Measurements on WS2 (P63/mmc) find a smallest direct gap of 1.98 eV (300 K, A exciton transition energy, exciton binding not added). According to rev-vdW-DF2, WS2 (P63/mmc) has a calculated direct band gap of 1.845 eV.